Calculated properties

Crystal	Space group	Functional	Hardness parameter κ	BH_max limit [kJ/m³]	Spin contribution to the magnetization [T]
Ti4MoAu3	P4/mmm	r²SCAN+SOC	7.59	12	0.24
FeNi14Rh	Amm2	r²SCAN+SOC	0.48	180	0.95